compound & space group & system & functional & remark & result \\
\hline
monoclinic AgPtTeO$_{6}$ & C2/c & - & r2SCAN shifted to the HSE06 gap & - & computed excess of the optical onset over the energy gap 0.09 eV; direct absorption edge (α = 10 μm⁻¹) 1.43 eV; direct absorption coefficient at 589 nm 46 per μm; ideal solar cell efficiency η (thickness L = 0.5 μm, direct absorption) 30.8 % \\
monoclinic AgSnO(PO4) & C2/c, No. 15 & O vacancy defect, 8f lattice site located at 0.18, 0.42, 0.9 & r2SCAN with HSE06 band edges & further charges may be stable & E(0/+2) - E$_{VBM}$ 1.81 eV; E$_{CBM}$ - E(0/+2) 1.38 eV; E(-2/0) - E$_{VBM}$ 3.11 eV; E$_{CBM}$ - E(-2/0) 0.08 eV \\
tetragonal LaY$_{3}$Cu$_{2}$ & P4/mmm & - & r2SCAN & - & R(450 nm) 52 %; R(550 nm) 60 %; R(633 nm) 61 %; R(650 nm) 63 % \\
orthorhombic NbSe$_{5}$ & Cmcm & - & r2SCAN+rVV10 & - & interband part of Im ε(ω) at a photon energy of 3 eV 5.9; interband part of Im ε(ω) at a photon energy of 5 eV 10 \\
triclinic C$_{18}$H$_{4}$I$_{4}$N$_{4}$S$_{4}$ & P-1 & - & rVV10 & - & lowest Γ-point phonon frequency excluding acoustic modes (imaginary reported as negative) 26.91 cm⁻¹ \\
tetragonal MgRuTaO$_{6}$ & P4$_{2}$nm & - & r2SCAN & - & volume 11 Å^3/atom \\
cubic TaMoCo$_{4}$ & F-43m & - & r2SCAN & - & mean Bader charge on tantalum atoms 1.10 e; mean Bader charge on molybdenum atoms 0.26 e; mean Bader charge on cobalt atoms -0.34 e \\
rhombohedral Tl$_{2}$SrCaBr$_{6}$ & R3 & - & r2SCAN+rVV10 & - & in-plane (ab) hole effective mass 4.4 mₑ; hole effective mass along the c axis 12 mₑ \\